Calculated properties

When the (100) surface of Pb4Zr3TiO12 [I4mm] (ending in Zr3TiO8 over Pb4O4, from the bulk band edges) is calculated with HSE06, the conduction band minimum below the vacuum level is 2.73 eV.
When an orthorhombic PS4Tl3(001) slab [No. 62] (outermost layer S, subsurface 2 Tl, from the bulk band edges) is calculated with HSE06, the conduction band minimum below the vacuum level is 2.63 eV.
When a monoclinic Ag2Al2Se3Te(001) slab [No. 5] (outermost layer Se, subsurface Al, from the bulk band edges) is calculated with HSE06, the conduction band minimum below the vacuum level is 4.08 eV.
We ran r2SCAN on a barite-type BaBeF4(001) slab (outermost layer F, subsurface F and Ba, from the bulk band edges) and found that its conduction band minimum below the vacuum level is 0.17 eV.
When the (100) surface of SnP2O6 [P21/c] (ending in Sn over O, from the bulk band edges) is calculated with r²SCAN+rVV10, the conduction band minimum below the vacuum level is 1.99 eV.
As measured, Nb2O5 (phase not stated) has a surface electron affinity of 4.25 eV. When a N-Nb2O5(001) slab (outermost layer 3 O, subsurface O, 3 O and 4 Nb, from the bulk band edges) is calculated with r2SCAN, the conduction band minimum below the vacuum level is 4.35 eV.
When the (10-11) surface of SrZnNiF6 [P-31c] (ending in F (out of SrF2) over Zn, F, F, F and Ni, from the bulk band edges) is calculated with HSE06, the conduction band minimum below the vacuum level is 2.05 eV.
We ran HSE06 on the (100) facet of tetragonal BaSr3Ti4O12 (barium strontium titanium oxide) [No. 107] (outermost layer Ti4O8, subsurface BaSr3O4, from the bulk band edges) and found that its conduction band minimum below the vacuum level is 3.85 eV.
We ran HSE06 on an orthorhombic Cd2OSe(100) slab [No. 62] (6.0 Å film) and found that its conduction band minimum below the vacuum level is 4.11 eV.
We ran PBEsol on the (11-20) facet of rhombohedral InBiTe2 (indium bismuth telluride) [No. 160] (13.1 Å film) and found that its conduction band minimum below the vacuum level is 3.98 eV.
When a monoclinic C6H8KN5O2(100) slab [No. 15] (outermost layer H, subsurface H and H, from the bulk band edges) is calculated with r²SCAN+rVV10, the conduction band minimum below the vacuum level is 1.99 eV.
When the (110) surface of MgSnSb2 [I-42d] (ending in MgSnSb2 over MgSnSb2, from the bulk band edges) is calculated with r²SCAN+rVV10, the conduction band minimum below the vacuum level is 4.15 eV.
When a trigonal Ba-Mg-Sn compound Ba2Mg12Sn7(11-20) slab [No. 147] (outermost layer Mg, subsurface Sn, from the bulk band edges) is calculated with HSE06, the conduction band minimum below the vacuum level is 3.47 eV.
When the (100) surface of As2O5 [P41212] (ending in O over O and As, from the bulk band edges) is calculated with r2SCAN, the conduction band minimum below the vacuum level is 7.44 eV.
When a rhombohedral ordered CaSe0.5S0.5(10-17) slab [No. 166] (outermost layer a half layer of Se, subsurface Ca, from the bulk band edges) is calculated with HSE06, the conduction band minimum below the vacuum level is 2.65 eV.
We ran LDA on a two-dimensional structure of trigonal Hf2TiSe6 (hafnium titanium selenide) [No. 162] (1 layer) and found that its conduction band minimum below the vacuum level is 5.47 eV.